half-Heusler MnPtSn in F-43m was studied in WC, where its conventional cell volume (Z = 4) equals 230.1 Å³.
Within r²SCAN, TiMo4N3 in P21/m is found to have a unit cell volume (Z = 2) of 182.9 Å³.
Within r²SCAN-L, Li8Ag in I4/mmm is found to have a conventional cell volume (Z = 2) of 320.3 Å³ and a volume per atom of 17.79 Å³.
Within PBE+U, CsNiFeF6 in Imma is found to have a unit cell volume of 580.3 Å³ and a number of formula units Z of 4.
Co4HfZrSiGe3 in Amm2 was studied in PBE, where its unit cell volume equals 287.5 Å³ and its number of formula units Z equals 2.
FeCr2SnO6 in R3 was studied in r²SCAN, where its unit cell volume (hexagonal axes) equals 316.1 Å³ and its number of atoms in the cell equals 30.
ZrW2Mo5 in I4/mmm was studied in PBEsol, where its unit cell volume (Z = 2) equals 255.0 Å³.
Within PBEsol, Nb4V4Ru4Al3Ga in P-43m is found to have a unit-cell volume (16 atoms) of 235.8 Å³.
CrO2Cl2 in P21 was studied in r²SCAN+rVV10, where its unit cell volume equals 204.7 Å³, its number of formula units Z equals 2 and its volume per atom equals 20.47 Å³.
Within r²SCAN, Cu2HgSiSeTe3 in Cm is found to have a volume of the unit cell of 425.6 Å³ and a number of atoms in the cell of 16.
Na2GeO3 in Cmc21 was studied in PBEsol, where its unit cell volume (Z = 4) equals 333.9 Å³.
Pb6S2Te3Se in Cm was studied in MACE-MPA-0 (machine-learned potential), where its cell volume V equals 764.3 Å³ and its number of atoms in the cell equals 24.
Within r²SCAN, WNiPt in C2/c is found to have a conventional cell volume (12 atoms) of 165.0 Å³ and a volume per atom of 13.75 Å³.
Within r²SCAN+U, Li2NiFe3F12 in P321 is found to have a unit cell volume (54 atoms) of 592.9 Å³ and a volume per atom of 10.98 Å³.
Within r²SCAN+rVV10, Bi2MnS4 in C2/m is found to have a unit cell volume of 653.2 Å³, a number of formula units Z of 4 and a volume per atom of 23.33 Å³.
HfGeTi2O8 in P2 was studied in PBEsol, where its volume of the unit cell equals 141.4 Å³ and its number of atoms in the cell equals 12.